First-principles data

Q: What does PET-MAD-S 1.6+D3(BJ) (machine-learned potential) give for C$_{14}$H$_{4}$F$_{6}$N$_{4}$ (P-1)?
A: The volume of the unit cell is 305.6 Å³ and the number of atoms in the cell is 28.

Task: estimate the PET-OMat-S (machine-learned potential) result for ordered MoPdGe$_{0.5}$Si$_{0.5}$ (Pmc2$_{1}$).
Answer: cell volume V (12 atoms) 179.0 Å³

Q: What does DFT-r2SCAN give for CoRuSi$_{3}$V (R3m)?
A: The unit cell volume (hexagonal axes, Z = 3) is 251.3 Å³.

Task: estimate the DFT-r2SCAN result for BaInPdZn (R3m).
Answer: conventional cell volume (hexagonal axes, Z = 3) 322.7 Å³

Task: estimate the r²SCAN+D4 result for Si$_{2}$Te$_{3}$ (R-3m).
Answer: conventional cell volume (hexagonal axes, Z = 3) 394.2 Å³

Task: estimate the DFT-PBE result for rutile F$_{2}$Mn.
Answer: volume of the conventional unit cell (6 atoms) 81.63 Å³ and volume per atom 13.61 Å³

Task: estimate the optPBE-vdW result for AsP$_{3}$Se$_{2}$Te$_{4}$ (Cm).
Answer: conventional cell volume 544.6 Å³, number of atoms in the cell 20 and volume per atom 27.23 Å³

Task: estimate the DFT-PBE result for Hf$_{3}$O$_{8}$Sn (P4/mmm).
Answer: cell volume V (12 atoms) 133.1 Å³